| compound | space group | theory | result |
|---|---|---|---|
| AuGa | Pnma | DFT-PBEsol | volume of the conventional unit cell 139.0 Å³; number of formula units Z 4 |
| Lu2ZnTiO6 | R3, no. 146 | DFT-r2SCAN | conventional cell volume (hexagonal axes, Z = 3) 355.8 Å³ |
| Hf5NbPd2 | I4/mmm | SevenNet-l3i5 (machine-learned potential) | cell volume 314.2 Å³; number of formula units Z 2 |
| Se | P3121 | PBEsol+D3(BJ) | unit cell volume 66.45 Å³; number of atoms in the cell 3 |
| Sr2Mg2HfScPt4 | C222, no. 21 | DFT-PBEsol | cell volume 439.0 Å³; number of atoms in the cell 20 |
| NaLiMn2O5 | P-1 | r2SCAN+U | cell volume (18 atoms) 187.6 Å³ |
| CdHg7S5Se3 | P3m1 | Stillinger-Weber (force field) | unit cell volume 418.6 Å³; number of formula units Z 1 |
| CaAl2TiO6 | I-42m, no. 121 | SevenNet-l3i5 (machine-learned potential) | unit cell volume 194.9 Å³; number of atoms in the cell 20 |
| ScRhNiCu | F-43m, no. 216 | HISS | cell volume (16 atoms) 221.2 Å³; volume per atom 13.83 Å³ |
| H4GeNCl3 | R3, no. 146 | SevenNet-0+D3(BJ) (machine-learned potential) | unit-cell volume (hexagonal axes, 27 atoms) 468.6 Å³ |
| YbIn3 | Pm-3m, no. 221 | revPBE | unit-cell volume 105.4 Å³; number of formula units Z 1 |
| LiRuPdGe | Pnma, no. 62 | DFT-r2SCAN | unit-cell volume 207.5 Å³; number of atoms in the cell 16 |